Computed values

According to DFT (LDA), the (0 1 0) surface of monoclinic In₄PAs₃ (No. 8) (6.4 Å film) has a surface electron affinity (EA) of 4.63 eV.
According to DFT (r2SCAN), trigonal KInB₂F₈ (No. 147) has an electric field gradient Vzz at K of -2.28 ×10²¹ V/m², a K quadrupolar asymmetry parameter ηQ of 0.00, an absolute value of eQV_zz/h at the potassium nucleus of 3.32 MHz, a K NQR frequency ν_NQR (highest line) of 1.66 MHz, an electric field gradient Vzz at In of -0.22 ×10²¹ V/m² and an In quadrupolar asymmetry parameter ηQ of 0.00.
At the r2SCAN+rVV10 with HSE06 band edges level, a europium atom occupying a cadmium lattice site in tetragonal Cd₄TeSe₂S (No. 121) shows a (+/0) level relative to the valence band maximum of 0.26 eV and a (+/0) level's depth below the conduction band minimum of 1.29 eV.
According to r2SCAN+U, monoclinic Na₂MnSiO₇C (No. 11) has a hole effective mass along b of 1.5 m₀ and a hole mass along the a-axis of 20 m₀.
According to r2SCAN+rVV10, orthorhombic SbTe₃ (No. 47) has a reflectivity at 450 nm of 89 %, a reflectivity at 550 nm of 90 %, a reflectivity at 633 nm of 89 % and a reflectivity at 650 nm of 89 %.
At the PBEsol+DMFT level, InCuTiCl6 (P312) (-1.5% biaxial strain in the (0001) plane) shows a maximum long-time d-shell magnetic moment in the paramagnetic phase of 0.078 μ_B and an instantaneous d-shell moment (maximum over sites) of 1.264 μ_B.
According to r2SCAN+rVV10, K2CeSb2S6 (C2/m) has an energy above the hull (EAH) of 59 meV atom⁻¹, a crystal binding energy relative to isolated atoms of 3.89 eV/atom, a mass per unit volume of 3.51 g/cm³ and a formation enthalpy with spin-orbit coupling of -1.138 eV/atom.
According to DFT (r2SCAN), alpha-alane (AlH₃) has an average Al Bader charge of 2.38 e and an average H Bader charge of -0.79 e.
According to DFT (r2SCAN), tetragonal Zr₂Yb₂O₅Se₂ (No. 139) has an energy above the hull (EAH) of 91 meV atom⁻¹, a crystal binding energy relative to isolated atoms of 6.22 eV/atom, a mass per unit volume of 6.72 g/cm³ and a formation enthalpy with spin-orbit coupling of -3.085 eV/atom.
At the DFT (r2SCAN) level, orthorhombic lithium calcium antimonide (LiCa₃Sb) (No. 63) shows a calculated band-gap energy of 0.00 eV.
According to DFT (r2SCAN), monoclinic rubidium rhodium sulfide (RbRh₃S₅) (No. 12) has an energy offset between the first and second valence bands of 0.15 eV.
According to DFT (r2SCAN), trigonal lanthanum gold tin silicide (La₂Au₂SnSi) (No. 156) has a first-neighbor distance r(Au–Si) of 2.64 Å, a first-neighbor distance r(Au–Sn) of 2.66 Å, a first-neighbor distance r(La–Au) of 3.26 Å and a first-neighbor distance r(La–Si) of 3.26 Å.
At the WC level, hexagonal Ti-Ru compound TiRu₂ (No. 187) shows a density of states within about 0.2 eV of the Fermi energy of 1.204 states/eV per atom.
According to DFT (r2SCAN), hexagonal lanthanum gold silicide (La₂Au₆Si₃) (No. 189) has a formation energy per atom of -0.64 eV/atom.
According to DFT (r2SCAN), monoclinic Ga₂HgS₂Se₂ (No. 5) (at 2 GPa) has a relative volume variation of -4.346 %.
At the DFT (r2SCAN) level, orthorhombic thallium strontium indium fluoride (TlSrInF₆) (No. 74) shows an energy above the hull (EAH) of 83 meV atom⁻¹, a crystal binding energy relative to isolated atoms of 4.33 eV/atom, a mass per unit volume of 5.35 g/cm³ and a formation enthalpy with spin-orbit coupling of -3.018 eV/atom.
At the r2SCAN+rVV10 level, orthorhombic beryllium hafnium zirconium telluride (Be₂HfZrTe₂) (No. 38) shows a total magnetic moment per atom of 0.00 μ_B/atom.
According to the study of a defect (r2SCAN+rVV10, against HSE06's band edges), a sulfur atom occupying a chlorine lattice site in monoclinic Mg(ClO₄)₂·2H₂O (No. 12) has a defect formation energy E_f (EF at midgap, most favorable chemical potentials) of -0.57 eV.
At the HSE06 with spin–orbit coupling level, hole carriers in orthorhombic AgNO₂ (No. 44) shows a Seebeck coefficient (1e+18 cm⁻³ doping, 300 K) of 638 uV/K, a Seebeck coefficient (1e+19 cm⁻³ doping, 300 K) of 441 uV/K, a Seebeck coefficient (1e+20 cm⁻³ doping, 300 K) of 248 uV/K and a Seebeck coefficient (1e+21 cm⁻³ doping, 300 K) of 99 uV/K.
According to hybrid DFT (HSE06), orthorhombic Nb-Ni compound Nb₅Ni (No. 65) has a density of states within about 0.2 eV of the Fermi energy of 0.701 states/eV per atom.
At the DFT (r2SCAN) level, monoclinic Y-Co-Zn compound YCoZn (No. 12) shows a C11 of 107 GPa, a C12 of 68.2 GPa, a C13 of 61.3 GPa, a C22 of 136 GPa, a C23 of 69.8 GPa and a C33 of 132 GPa.
According to DFT (r2SCAN), a-ZrO₂ covered by crystalline Mo₃ZrC₄, with 4.5 interfacial O atoms per nm² (remark: a learned potential made the glass; this method failed its lab check) has an effective work function of 4.021 eV.
According to hybrid DFT (HSE06), tetragonal Hf-Zr-Au compound HfZrAu₈ (No. 83) has a calculated band-gap energy of 0.00 eV.
At the DFT-PBEsol level, monoclinic barium hafnium zirconium antimonide (Ba₃HfZr₂Sb₆) (No. 12) shows a formation energy per atom of -0.81 eV/atom.